monoclinic Ba2Y2O5 (C2/m, #12) was studied in PBEsol, where its strong-absorption edge at α = 10 × 10⁴ cm⁻¹ equals 4.428 eV, its reflectance (589 nm) equals 13.95 %, its index of refraction n for 589 nm light equals 2.192, its extinction coefficient at 589 nm equals 0.000, its index of refraction n for 193 nm light equals 2.575 and its extinction coefficient at 193 nm equals 1.006.
YbFCl (P4/nmm) (at 6 GPa) was studied in HSE06, where its strong-absorption edge at α = 10 × 10⁴ cm⁻¹ equals 8.754 eV, its reflectance (589 nm) equals 7.692 %, its index of refraction n for 589 nm light equals 1.768, its extinction coefficient at 589 nm equals 0.000, its index of refraction n for 193 nm light equals 1.956 and its extinction coefficient at 193 nm equals 0.000.
orthorhombic magnesium silicon nitride was studied in r²SCAN, where its strong-absorption edge at α = 10 × 10⁴ cm⁻¹ equals 6.016 eV, its reflectance (589 nm) equals 11.74 %, its index of refraction n for 589 nm light equals 2.043, its extinction coefficient at 589 nm equals 0.000, its index of refraction n for 193 nm light equals 2.905 and its extinction coefficient at 193 nm equals 0.593.
rhombohedral KTlBa2Br6 (R3, #146) was studied in HSE06, where its strong-absorption edge at α = 10 × 10⁴ cm⁻¹ equals 5.418 eV, its reflectance (589 nm) equals 7.071 %, its index of refraction n for 589 nm light equals 1.724, its extinction coefficient at 589 nm equals 0.000, its index of refraction n for 193 nm light equals 2.275 and its extinction coefficient at 193 nm equals 0.724.